formula & space group & theory & remark & result \\
\hline
IrVB3 & Cmcm & r2SCAN & - & reflection dip wavelength λ_dip 500 nm; reflectivity at the bottom of the spectral dip 49 % \\
Zn2HgMgS4 & P3m1 & MACE-MPA-0+D3(BJ) (machine-learned potential) & - & mean atomic volume 22 Å³ per atom \\
Rb2SeO2F4 & I4/mmm & PBEsol & - & lowest zone-centre optic mode frequency (negative when imaginary) 46.35 cm⁻¹; mean high-frequency relative permittivity 2.247; direction-averaged n(0) 1.499; refractive index difference n_e − n_o 0.025 \\
CdMgGe2As4 & I-4 & r²SCAN + spin-orbit coupling & The undoped crystal's own electrons and holes change the coefficient by 10 μV/K or more up to 10¹⁸ per cm³ at 900 K, and the second set's often at heavier doping and lower temperature too. Those values hang on the gap, and on giving electrons and holes the same relaxation time. r2SCAN usually makes a gap too narrow. HSE06 gives these bands a gap of 1.10 eV & intrinsic a-axis conductivity normalised by the relaxation time τ at 600 K 0.0019 ×10¹⁸ per Ω m s; intrinsic a-axis conductivity normalised by the relaxation time τ at 900 K 0.043 ×10¹⁸ per Ω m s; undoped conductivity σ along lattice vector c divided by scattering time τ at 600 K 0.0020 ×10¹⁸ per Ω m s; undoped conductivity σ along lattice vector c divided by scattering time τ at 900 K 0.043 ×10¹⁸ per Ω m s \\